Calculated properties

compound	symmetry	case	experimental value	method	remark	result
α-BeO	-	based on the r2SCAN crystal structure	band gap = 10.6 eV	DD-r²SCANH	-	calculated lowest direct bandgap 11.73 eV
Hf4N4AtBr3	Fmm2	-	-	rVV10	-	formation energy from the elements -1.72 eV/atom
SrTe3	P4/mmm	-	-	r²SCAN+rVV10	-	strontium 4d density of states at the Fermi energy per eV per strontium atom 0.028; tellurium 5s density of states at the Fermi energy per eV per tellurium atom 0.017; tellurium 5p density of states at the Fermi energy per eV per tellurium atom 0.37
LaAgAuIn	F-43m	-	-	r2SCAN	-	plasma frequency ωp 4.54 eV; √⟨v_F²⟩ 7.06 ×10⁵ m/s; ρ0 × λ 17.5 ×10⁻¹⁶ Ω m²
Ba2CoOsO6	I4/mmm	-	-	MVS	not the ground state; doubtful	net magnetization 0.10 μ_B/atom
CrCo2Ir	P4/mmm	-	-	r2SCAN	-	Cr magnetic moment -2.84 μ_B; Co magnetic moment 1.75 μ_B; Ir magnetic moment 0.51 μ_B
Ti3Cu	Fm-3m	-	-	MACE-MPA-0 (machine-learned potential)	-	lowest zone-center optical phonon frequency (negative if imaginary) 138.9 cm⁻¹
SrSn3	R-3m	-	-	r2SCAN	-	cell volume per atom 29.7 Å³ per atom
P63/mmc BN(0001) on I-42d CuGaS2(101)	-	-	-	r²SCAN+rVV10	-	ideal work of separation (W_sep) 0.268 J/m^2; smallest cross-interface atomic separation 3.12 Å; interfacial dipole energy -0.255 eV
Ca2BiF	P21/c	Bi 4f7/2 core level	-	HSE06	-	BE relative to the VBM 154.54 eV
HgTi(AsO4)2	C2/m	-	-	r2SCAN	-	ΔE(VB1–VB2) 0.35 eV
TlAuS2	P4/mbm	-	-	r²SCAN+rVV10	-	formation energy from the elements -0.23 eV/atom
Al2B3As3Sb2	Imm2	P = 8 GPa	-	MACE-MPA-0 (machine-learned potential)	-	cell volume per atom 17.6 Å³ per atom
Sc2TaC2N	P-3m1	-	-	r2SCAN	-	cell volume per atom 11.6 Å³ per atom
Mg5SeS4	I4/mmm	hydrogen interstitial	-	DD-RSH-CAM	-	ε(+1/-1) − Ev 3.11 eV; Ec − ε(+1/-1) 1.00 eV
FePaGe2O8	I-4m2	-	-	r²SCAN+U	-	largest on-site spin moment (sphere-integrated) 4.13 μ_B
I41/amd ThSiO4(100) on P63/mmc MoTe2(0001)	-	-	-	r²SCAN+rVV10 with HSE06 band edges	-	VBO (ThSiO4 relative to MoTe2) -3.13 eV; CBO (ThSiO4 relative to MoTe2) 2.47 eV
TiO2	R3m	-	TiO2 (tetragonal): density = 4.25 g/cm³ (theoretical (fully dense))	r²SCAN+D3(BJ)	-	mass density 3.922 g/cc; ⟨dNN⟩ 1.997 Å; a-axis length 2.867 Å; cell length c 14.25 Å; mean distance between the titanium site and the 6 closest atoms 1.997 Å
Mo3Au2	I4/mmm	on the lattice of Ta3Au2	-	r2SCAN	-	lowest zone-center optical phonon frequency (negative if imaginary) 76.06 cm⁻¹
WNb3Si3Ge	Pm	-	-	PBEsol	-	bulk modulus 183 GPa
Li2Ga2SeTe3	C2	-	-	PBEsol	-	bulk modulus 31 GPa
Zr3Ga4	Cmcm	-	-	r2SCAN	-	cell volume per atom 18.5 Å³ per atom
Pb15PdS32	I4	(112) slab	-	r2SCAN	-	specific surface energy 0.28 J/m^2
Gd2ZrO5	Cmcm	-	-	r2SCAN	-	bulk modulus 145 GPa
C9H11IO3	P-1	-	-	r²SCAN+rVV10 shifted to the HSE06 gap	-	long-wavelength refractive index 1.71; high-frequency dielectric constant 2.92; real part of the complex refractive index at 589 nm 1.73; birefringence in the long-wavelength limit 0.135; birefringence at 589 nm 0.149; Abbe number Vd 41
BaZn(CO3)2	R-3	-	-	r2SCAN	-	hole effective mass mh* in the (001) plane 7.6 m0; effective hole mass along the crystallographic c axis 16 m0
Nb2VW8	C2/m	-	-	r2SCAN	-	C46 1.6 GPa
GdBi2O4At	P4/mmm	-	-	r2SCAN	-	hull distance 0.0 meV atom⁻¹; mass density 9.16 g/cc; ΔHf (incl. SOC) -1.874 eV/atom
scheelite ZrGeO4	-	-0.8% isotropic strain within the (100) plane	-	r2SCAN	-	lowest zone-center optical phonon frequency (negative if imaginary) 170.4 cm⁻¹
Cu2MoSe4	P-42m	sheet, 2 layers	-	PBEsol+DMFT	-	largest lasting magnetic moment of any d shell in the paramagnetic regime 0.053 μ_B; max. d-shell μ_inst 1.753 μ_B
TlSn2VCl8	P-1	-	-	r²SCAN+U+rVV10	-	average vanadium spin moment with its induced spin polarisation included 2 μ_B
BaPd2Ga2	C2/c	-	-	r2SCAN	-	C46 3.9 GPa